First-principles data

Calculations on Lu3IrO7 (P21/m) with r2SCAN yield a C11 of 319 GPa, a C12 of 116 GPa, a C13 of 105 GPa, a C22 of 320 GPa, a C23 of 102 GPa and a C33 of 258 GPa.
Calculations on Mg2Au5Ga (I4/mmm) with r2SCAN yield a real dielectric function ε_1(633 nm) of -22 and an imaginary part of the dielectric function at 633 nm of 12.
Calculations on a sheet of TiMoReS6 with r2SCAN+SOC yield a work function of 5.6 eV.
With r2SCAN, we obtain for Sc12ZnIn3 (P4/mmm) a first-neighbor distance r(Sc–Sc) of 3.10 Å, a closest Sc–Zn contact distance of 3.10 Å and a closest Sc–In contact distance of 3.18 Å.
With r2SCAN+rVV10 with HSE06 band edges, we obtain for interstitial As in CaAl2Si2-type BaMg2As2 (P-3m1) (in the growth that favours it most) (remark: further charges may be stable) a formation energy E_f of the defect with charge +3 for a Fermi level at the top of the valence band of 0.86 eV, a formation energy E_f of the defect with charge +2 for a Fermi level at the top of the valence band of 1.12 eV, a formation energy E_f of the defect with charge +1 for a Fermi level at the top of the valence band of 1.53 eV, a formation energy E_f of the defect with charge 0 for a Fermi level at the top of the valence band of 2.44 eV, a formation energy E_f of the defect with charge -1 for a Fermi level at the top of the valence band of 3.60 eV and a formation energy E_f of the defect with charge -2 for a Fermi level at the top of the valence band of 5.32 eV.
With isotropic Eliashberg theory in r2SCAN, we obtain for PdAuH (R3m) a superconducting transition temperature from isotropic Eliashberg theory of 0.0 K.
With optPBE-vdW, we obtain for Nb2Pd (I4/mcm) (under biaxial strain of -2.4% in the (001) plane) a DOS within ~0.2 eV of E_F of 1.169 states/eV per atom, an E_strained − E_unstrained of 23.44 meV per atom and a mean in-plane stress σ_∥ (positive = tensile) of -8.697 GPa.
With r2SCAN with HSE06 band edges, we obtain for the Ga_i defect in Ba4Ga2O7 (P21/c) a zero-phonon energy for electron capture at a centre of charge +2 of 2.78 eV, a relaxation energy E_rel (electron capture, initial charge +2) of 1.13 eV, a ⟨ħω⟩ (e⁻ capture, initial q = +2) of 54 meV, a classical electron capture barrier for charge state +2 of 0.60 eV, a luminescence band maximum for radiative capture of an electron by the defect with charge +2 of 1.65 eV and an emission bandwidth at room temperature for electron capture by a center of charge +2 of 0.66 eV.
With r2SCAN+rVV10 with HSE06 band edges, we obtain for N on S's site in Tl3Cu3Ta2S8 (C2) (site 4c at 0.17 1.0 0.93, in the growth that favours it most) (remark: further charges may be stable) a formation energy E_f of the defect with charge +1 for a Fermi level at the top of the valence band of 3.46 eV, a formation energy E_f of the defect with charge 0 for a Fermi level at the top of the valence band of 2.77 eV and a formation energy E_f of the defect with charge -1 for a Fermi level at the top of the valence band of 3.20 eV.
Calculations on Tm6Cu16Al7 (Fm-3m) with r2SCAN yield a reflectivity at 450 nm of 52 %, a reflectivity at 550 nm of 57 %, a reflectivity at 633 nm of 64 % and a reflectivity at 650 nm of 65 %.
With r2SCAN+D3(BJ)+SOC, we obtain for Cs2Sr2PBi (P4mm) an average volume per atom of 43 Å^3/atom.
With HSE06, we obtain for Li3YSc2S3Te3 (P31m) a theoretical electronic band gap of 2.0 eV.